## Sc4Cu2Ga5 (space group No. 10)
r²SCAN results
Fermi-level density of states: 0.64 per eV per atom

## BiMoO4 (space group No. 63)
r2SCAN+U results
Fermi-level density of states: 0.088 per eV per atom

## TiTaInC (space group P-3m1)
r²SCAN results
Fermi-level density of states: 0.31 per eV per atom

## Mg2IrCu3 (space group No. 166)
r²SCAN results
Fermi-level density of states: 0.42 per eV per atom